Ac$_{2}$CuFeO$_{6}$ [R$\bar{3}$, rhombohedral] / r²SCAN+U / unit cell volume (hexagonal axes): 369.6 Å³ / number of formula units Z: 3 / volume per atom: 12.32 Å³
Ag$_{2}$HfMoO$_{6}$ [R$\bar{3}$, rhombohedral] / PBE / unit cell volume (hexagonal axes, Z = 3): 374.0 Å³
CaFeRhC$_{2}$ [I$\bar{4}$m2, tetragonal] / r²SCAN / unit cell volume (Z = 2): 130.0 Å³
GaAlNSb [R3m, rhombohedral] / PBE+D3(BJ) / cell volume (hexagonal axes, Z = 3): 213.9 Å³
MoAl$_{3}$ [Immm, orthorhombic] / r²SCAN / volume of the conventional unit cell: 119.8 Å³ / number of formula units Z: 2
TiGeSe [P4/nmm] / r²SCAN / unit cell volume: 102.6 Å³ / number of formula units Z: 2
CaSiB2O6 [P1] / PBE / cell volume V: 102.9 Å³ / number of formula units Z: 1
Mg$_{3}$Au$_{2}$Zn [P4/mmm, tetragonal] / r²SCAN / volume of the unit cell: 104.7 Å³ / number of atoms in the cell: 6 / volume per atom: 17.45 Å³
Ba2HfSe4 [I4/mmm] / r²SCAN / unit-cell volume: 436.0 Å³ / number of formula units Z: 2
PbGe$_{2}$ [C2/m, monoclinic] / MACE-MPA-0 (machine-learned potential) / conventional cell volume: 346.4 Å³ / number of formula units Z: 4
HfTiGe$_{2}$O$_{8}$ [Pmmm, orthorhombic] / r²SCAN+rVV10 / unit cell volume: 124.5 Å³ / number of formula units Z: 1 / volume per atom: 10.38 Å³
NiAs-type VP [P63/mmc] / PBE / cell volume (4 atoms): 53.43 Å³ / volume per atom: 13.36 Å³
IrSeF [P3m1] / r²SCAN+D3(BJ) / unit cell volume (Z = 1): 49.64 Å³
HfPtSi [Imm2] / PET-OMAD-S (machine-learned potential) / volume of the conventional unit cell (Z = 4): 194.9 Å³
MgCd$_{2}$ZnSe$_{4}$ [P$\bar{4}$2m, tetragonal] / HSEsol / unit cell volume: 207.3 Å³ / number of formula units Z: 1
Bi$_{7}$SbTe$_{12}$ [R3m, rhombohedral] / LDA / unit-cell volume (hexagonal axes, 60 atoms): 1954 Å³
Nb$_{5}$B$_{2}$P [I4/mcm, tetragonal] / r²SCAN / conventional cell volume (32 atoms): 443.8 Å³ / volume per atom: 13.87 Å³
zinc difluoride [Fm$\bar{3}$m, cubic] / PBE / unit cell volume (Z = 4): 130.7 Å³ / volume per atom: 10.89 Å³
NiRh$_{2}$Sn$_{6}$ [P2$_{1}$/c, monoclinic] / r²SCAN / unit cell volume (18 atoms): 366.3 Å³
Ga$_{4}$NAsSb$_{2}$ [R3m, rhombohedral] / MACE-MPA-0 (machine-learned potential) / volume of the conventional unit cell (hexagonal axes): 571.0 Å³ / number of formula units Z: 3
Ca$_{2}$PI [P3m1, trigonal] / LDA / unit-cell volume (Z = 1): 122.6 Å³
MgCdSe$_{2}$ [Pna2$_{1}$, orthorhombic] / r²SCAN+rVV10 / unit cell volume: 434.4 Å³ / number of formula units Z: 4
Bi6Te5Se [P3m1] / LDA / conventional cell volume: 387.9 Å³ / number of formula units Z: 1
TiVO$_{4}$ [P2$_{1}$, monoclinic] / r²SCAN+rVV10 / cell volume (12 atoms): 121.4 Å³ / volume per atom: 10.12 Å³